First-principles data

Within r²SCAN, melt-quenched amorphous Si$_{0.72}$La$_{0.28}$O$_{1.31}$N$_{0.37}$ (remark: a learned potential made the glass) is found to have a formation energy per atom of -2.701 eV per atom.
C$_{10}$H$_8$CdN$_2$O$_2$S$_2$ (P2$_1$/c) was studied in r2SCAN+rVV10, where its m$_e$* (DOS) equals 4.0 m_e, its conduction band effective density of states N$_c$ at room temperature equals 2e+20 cm⁻³, its E$_{CB2}$ − E$_{CB1}$ equals 0.00 eV, its effective mass (holes) equals 1.5 m_e, its effective hole mass for density of states calculations equals 3.5 m_e and its VB effective density of states at room temperature equals 1.6e+20 cm⁻³.
LaThSe$_2$ (R$\bar{3}$m) was studied in r2SCAN+rVV10, where its d$_{NN}$(Th–Se) equals 2.98 Å and its d$_{NN}$(La–Se) equals 3.02 Å.
Within HSEsol, alpha-zirconium tungstate is found to have a formation energy of -2.53 eV per atom.
Within HSE06, Pb$_2$O$_3$ (lead sesquioxide) (Cmcm) is found to have a calculated VBM–CBM gap of 1.88 eV.
Dilute-limit Ga incorporation in 211 MAX phase vanadium aluminum carbide was studied in r²SCAN (remark: it replaces Al), where its dissolution energy at saturation equals 0.03 eV and its ΔV equals -0.8 Å³ per solute atom.
Within r²SCAN, RbNbO(AsO$_4$)Cl (P4/nmm) is found to have a chlorine electric field gradient (V$_{zz}$) of 2.66 ×10²¹ V/m², a η$_Q$(Cl) of 0.00, a magnitude of e²qQ/h at the Cl site of 5.26 MHz and a highest Cl NQR frequency of 2.63 MHz.
P vacancy in ZnGeAsP (Cc) was studied in r2SCAN with HSE06 band edges, where its number of unpaired electrons (q = +1) equals 0.00, its number of unpaired electrons (q = 0) equals 1, its number of unpaired electrons (q = -1) equals 0.00 and its number of unpaired electrons (q = -3) equals 0.00.